DFT results

Crystal & Space group & Method & Dense-line contrast of the mask [%] & Best focus (BF) difference between two pitches on the photomask [nm] \\
\hline
Hf$_3$IrCu$_2$ & P-3m1 & Meep, on r²SCAN & 93.8 & 6.5 \\
Fe$_2$Pd$_5$ & I4/mmm & Meep, on r²SCAN & 93.9 & 13.4 \\
BaRe$_2$O$_6$ & Pbam & Meep, on r²SCAN & 99.9 & 16.7 \\
Ba$_2$NiO$_4$ & I4/mmm & Meep, on r²SCAN & 100 & 14.9 \\